| compound | symmetry | theory | result |
|---|---|---|---|
| Nb5N6 | P63/mcm | MACE-MPA-0 (machine-learned potential) | unit-cell volume (Z = 2) 248.7 Å³ |
| Au5In | R32 | r²SCAN | volume of the conventional unit cell (hexagonal axes) 325.1 Å³; number of formula units Z 3; volume per atom 18.06 Å³ |
| trirutile-type magnesium ditantalate | - | GGA-PBE | unit cell volume (Z = 2) 211.3 Å³; volume per atom 11.74 Å³ |
| niobium indium carbide (Nb2InC) | R3m | r²SCAN | cell volume (hexagonal axes) 189.3 Å³; number of atoms in the cell 12; volume per atom 15.77 Å³ |
| CSn3 | P-4m2 | PET-OMat-S (machine-learned potential) | unit-cell volume 99.82 Å³; number of formula units Z 1 |
| Sc2HfC2Bi2 | R-3m | r2SCAN+rVV10 | unit cell volume (hexagonal axes) 412.0 Å³; number of atoms in the cell 21 |
| NaLi4 | I4/m | r²SCAN | volume of the conventional unit cell (10 atoms) 242.7 Å³ |
| CoNbO4 | C2/m | r2SCAN+rVV10 | unit cell volume 279.1 Å³; number of formula units Z 4; volume per atom 11.63 Å³ |
| Heusler Pd2ZrAl | - | r2SCANh | unit cell volume (Z = 4) 263.7 Å³ |
| In2GaAlAs4 | Pmm2 | PET-MAD-S 1.6 (machine-learned potential) | cell volume V (8 atoms) 204.4 Å³ |
| Zn3MoN4 | Pmn21 | r²SCAN | unit-cell volume (16 atoms) 193.6 Å³; volume per atom 12.10 Å³ |
| La2PdAs2 | P6_3/mmc | PET-OMAD-S (machine-learned potential) | conventional cell volume (Z = 2) 244.9 Å³ |
| Cs2LiSbCl6 | Fm-3m | r2SCAN+rVV10 | unit cell volume 1129 Å³; number of atoms in the cell 40; volume per atom 28.23 Å³ |
| Ta3Ir4Al | P4/mmm | r²SCAN | volume of the conventional unit cell (Z = 1) 121.8 Å³ |
| SrCd4La | F-43m | GGA-PBEsol | cell volume 615.4 Å³; number of formula units Z 4 |
| SrCu2GeSe4 | Ama2 | r²SCAN | unit-cell volume 764.8 Å³; number of atoms in the cell 32 |
| TlCrGeSeS3 | R-3 | r²SCAN | unit-cell volume (hexagonal axes, 42 atoms) 1114 Å³ |
| Gd3Al2CN3 | R3m | r²SCAN | volume of the conventional unit cell (hexagonal axes, 27 atoms) 377.2 Å³ |
| Mg6Ga2N | Fm-3m | optPBE-vdW | unit cell volume (36 atoms) 646.2 Å³ |
| InGa2PAs2 | Imm2 | HSE | unit cell volume (12 atoms) 285.7 Å³ |
| InAlP2 | P-6m2 | RPBE | conventional cell volume (4 atoms) 94.72 Å³; volume per atom 23.68 Å³ |
| HfZr2PtAuNiAl3 | Imm2 | r2SCAN+rVV10 | volume of the unit cell 616.9 Å³; number of atoms in the cell 36; volume per atom 17.14 Å³ |
| GaAlN2 | P3m1 | r2SCANh | cell volume 43.28 Å³; number of atoms in the cell 4 |
| zirconium orthogermanate (ZrGeO4) | R-3m | r²SCAN | cell volume (hexagonal axes, 18 atoms) 180.6 Å³ |
| La2CoSn4 | Amm2 | r²SCAN | unit cell volume (Z = 2) 371.7 Å³ |
| ZrTi2N3 | Immm | MACE-MPA-0 (machine-learned potential) | unit cell volume 126.6 Å³; number of formula units Z 2 |
| cubic TiS2 | Fd-3m | LDA | unit cell volume (Z = 16) 854.8 Å³; volume per atom 17.81 Å³ |
| PrY3H6 | P-3m1 | r2SCANh | volume of the conventional unit cell 428.7 Å³; number of atoms in the cell 30 |
| MnTa6C3S6 | C2/m | r²SCAN | unit cell volume (32 atoms) 503.4 Å³ |
| RbAu2PSe4 | I222 | HISS+SOC | unit cell volume 481.6 Å³; number of formula units Z 2 |
| YSc2MgCu4 | R-3m | r²SCAN | volume of the unit cell (hexagonal axes) 423.1 Å³; number of atoms in the cell 24 |
| lanthanum oxytelluride (La2O2Te) | I4/mmm | PET-OMat-S (machine-learned potential) | unit-cell volume 225.8 Å³; number of formula units Z 2 |